WO3 (P21/c), interstitial Al; r2SCAN with HSE06 band edges (remark: further charges may be stable); charge-state transition level (+3/+2) referenced to the VBM 2.95 eV; charge-state transition level (+3/+2) under the CBM 0.14 eV; charge-state transition level (+2/+1) referenced to the VBM 3.02 eV; charge-state transition level (+2/+1) under the CBM 0.06 eV; charge-state transition level (+1/0) under the CBM 0.02 eV
rock-salt MgSe (Fm-3m), interstitial Li; HSE06; charge-state transition level (+1/0) referenced to the VBM 2.64 eV; charge-state transition level (+1/0) under the CBM 0.01 eV
α-alumina (R-3c), complex of H in an interstitial position and H in an interstitial position; HSE06 (remark: a lower state of H_i–H_i(+3) may be missing); charge-state transition level (+3/+2) referenced to the VBM 0.19 eV; charge-state transition level (+3/+2) under the CBM 7.91 eV
A-type yttrium oxide (P-3m1), Mg incorporated on the Y sublattice; DD-RSH-CAM; charge-state transition level (+1/0) referenced to the VBM 1.44 eV; charge-state transition level (+1/0) under the CBM 5.57 eV; charge-state transition level (0/-1) referenced to the VBM 1.77 eV; charge-state transition level (0/-1) under the CBM 5.25 eV
Nb2Mg3O8 (Cmce), vacancy on the O sublattice, site 8f at 0 0.24 0.23; HSE06 (remark: further charges may be stable); charge-state transition level (+2/0) referenced to the VBM 4.36 eV; charge-state transition level (+2/0) under the CBM 1.75 eV; charge-state transition level (0/-1) referenced to the VBM 5.53 eV; charge-state transition level (0/-1) under the CBM 0.58 eV
Al3AgAs2Te2 (P-4m2), N incorporated on the Te sublattice; HSE06; charge-state transition level (0/-1) referenced to the VBM 0.09 eV; charge-state transition level (0/-1) under the CBM 1.44 eV
Cu2MgSiSe2S2 (Fmm2), Zn on Cu's site; r2SCAN with HSE06 band edges (remark: further charges may be stable); charge-state transition level (+1/-1) referenced to the VBM 2.20 eV; charge-state transition level (+1/-1) under the CBM 0.21 eV
MoWSe2S2 (P-6m2), vacancy on the S sublattice; r2SCAN+rVV10 with HSE06 band edges (remark: further charges may be stable); charge-state transition level (0/-1) referenced to the VBM 1.00 eV; charge-state transition level (0/-1) under the CBM 0.25 eV
2H-zinc selenide, N incorporated on the Se sublattice; r2SCAN with HSE06 band edges; charge-state transition level (0/-1) referenced to the VBM 0.11 eV; charge-state transition level (0/-1) under the CBM 2.35 eV; vs observed: ZnSe (F-43m): defect level above the valence band 110 meV (for N, acceptor, N on Se site); ZnSe (phase not stated): defect level above the valence band 110 meV (for N, 10 K, acceptor, approximate, low temperature, electronic Raman)
indium antimonate (InSbO4) (P2_1/c), Mg incorporated on the In sublattice; DD-RSH-CAM (remark: further charges may be stable); charge-state transition level (0/-1) referenced to the VBM 1.97 eV; charge-state transition level (0/-1) under the CBM 2.05 eV
C6H4CsNO3 (P2_1/c), Cl incorporated on the O sublattice, site 4e at 0.14 0.49 0.16; HSE06; charge-state transition level (+1/0) referenced to the VBM 1.90 eV; charge-state transition level (+1/0) under the CBM 1.87 eV; charge-state transition level (0/-1) referenced to the VBM 3.75 eV; charge-state transition level (0/-1) under the CBM 0.03 eV
zincite (zinc oxide), complex of Sn incorporated on the Zn sublattice and F incorporated on the O sublattice; PBE0; charge-state transition level (+3/+1) referenced to the VBM 1.79 eV